Computed values

| compound | space group | functional | σ_abs/V for a small spherical nanoparticle in water at λ = 400–700 nm [μm²/μm³] | σ_abs/V for a small spherical nanoparticle in water at λ = 700–1350 nm [μm²/μm³] |
|---|---|---|---|---|
| Ba1 Pd1 Si3 | I4mm, tetragonal | r2SCAN | 14 | 6.3 |
| Zr5Sb | C2/m | r2SCAN | 14 | 4.5 |
| Cu3 Pd1 | I4/mmm, tetragonal | r2SCAN | 22 | 4.9 |
| Ta2NbRu | P4/mmm | r2SCAN | 10 | 3.7 |
| C3 Ga2 N3 Zr8 | P-3m1, trigonal | r2SCAN | 19 | 5.2 |
| Au3 Ba1 Ga4 | P4/mmm, tetragonal | r2SCAN | 17 | 3.9 |
| B2 C2 Mo3 Ta1 | Amm2, orthorhombic | r2SCAN | 10 | 4.1 |
| HoZn | Pm-3m | r2SCAN | 15 | 6.5 |
| Ir2 Sc1 Si1 | Cmcm, orthorhombic | r2SCAN | 14 | 6.6 |
| As2 Pd2 Sr1 | I4/mmm, tetragonal | r2SCAN | 28 | 6.5 |
| Ba1 Na1 P4 Rh4 | Cmmm, orthorhombic | r2SCAN | 17 | 9.4 |
| Cu2 Ge2 Nd1 | I4/mmm, tetragonal | r2SCAN | 16 | 6.0 |